| Formula | Symmetry | Theory | Remark | Result |
|---|---|---|---|---|
| tetragonal Cs₂ThI₄Cl₂ | I4/mmm | r2SCAN+rVV10 | - | unit cell volume 773.6 Å³; number of atoms in the cell 18; volume per atom 42.98 Å³ |
| V$_{2}$Pt | Fmmm, orthorhombic | PET-OMat-S (machine-learned potential) | - | cell volume (Z = 4) 170.1 Å³ |
| Ge$_{11}$Sn | P3m1, trigonal | PBEsol | - | unit cell volume (Z = 1) 285.4 Å³ |
| Mg$_{2}$Cu$_{2}$Zn | C2/c, monoclinic | r2SCAN | - | volume of the unit cell 313.6 Å³; number of atoms in the cell 20 |
| CdHgBe$_{4}$S$_{6}$ | P3m1, trigonal | LDA | - | unit-cell volume 203.7 Å³; number of atoms in the cell 12; volume per atom 16.97 Å³ |
| SrRhZn | P-6m2, hexagonal | MS2 | - | unit cell volume (3 atoms) 68.88 Å³; volume per atom 22.96 Å³ |
| NaSn$_{2}$As$_{2}$ | R-3m, rhombohedral | PET-MAD-S 1.6 (machine-learned potential) | - | volume of the unit cell (hexagonal axes) 384.3 Å³; number of formula units Z 3; volume per atom 25.62 Å³ |
| GaP | P6$_{3}$/mmc, hexagonal | PET-OMAD-S (machine-learned potential) | - | cell volume (Z = 2) 66.93 Å³ |
| CuAlSe2 | Amm2 | rev-vdW-DF2 | - | cell volume V 163.0 Å³; number of atoms in the cell 8; volume per atom 20.38 Å³ |
| Si$_{9}$C$_{7}$ | P3m1, trigonal | r2SCAN+rVV10 | doubtful: the cell's symmetry or starting geometry may have kept it from a lower structure | cell volume (Z = 1) 180.5 Å³ |
| Mg$_{3}$BN$_{3}$ | P4/mmm, tetragonal | LDA | - | volume of the conventional unit cell 73.80 Å³; number of atoms in the cell 7 |
| TaTiSiC$_{3}$ | P3m1, trigonal | MACE-MPA-0 (machine-learned potential) | - | unit cell volume (6 atoms) 75.24 Å³ |
| KY(SO$_{4}$)$_{2}$ | C2, monoclinic | r2SCAN | - | unit cell volume (24 atoms) 340.1 Å³ |
| AuInCr$_{4}$Se$_{8}$ | F-43m, cubic | PBEsol | - | unit cell volume 1197 Å³; number of formula units Z 4; volume per atom 21.38 Å³ |
| TaPSe | Immm, orthorhombic | PET-MAD-S 1.6 (machine-learned potential) | - | cell volume (Z = 4) 207.9 Å³ |
| B$_{2}$CSe | I-42d, tetragonal | LDA | - | volume of the unit cell (16 atoms) 152.0 Å³ |
| B2 TiCo | Pm-3m, cubic | PBEsol | - | cell volume (Z = 1) 25.46 Å³ |
| In$_{2}$BiAs | P-4m2, tetragonal | r2SCAN+rVV10 | - | conventional cell volume (Z = 1) 130.9 Å³ |
| KRbVF$_{6}$ | F-43m, cubic | PBE+U | - | unit cell volume 775.4 Å³; number of formula units Z 4 |
| Hf$_{2}$GeSiTe$_{2}$ | P-4m2, tetragonal | r2SCAN | doubtful: it relaxed to a cell whose proportions differ from the given one's by over 8% | unit cell volume (6 atoms) 139.4 Å³; volume per atom 23.23 Å³ |
| VMn$_{3}$Se$_{6}$ | R-3, rhombohedral | PBEsol | - | unit cell volume (hexagonal axes) 534.7 Å³; number of formula units Z 3 |
| Sc$_{4}$AuAg$_{2}$In | R-3m, rhombohedral | r2SCAN | - | cell volume V (hexagonal axes) 489.0 Å³; number of atoms in the cell 24; volume per atom 20.37 Å³ |
| Sr$_{3}$P$_{14}$ | P2$_{1}$/c, monoclinic | r2SCAN+rVV10 | - | volume of the unit cell 785.4 Å³; number of formula units Z 2; volume per atom 23.10 Å³ |
| cubic K3Sb | Fm-3m | LDA | - | unit-cell volume (16 atoms) 551.7 Å³; volume per atom 34.48 Å³ |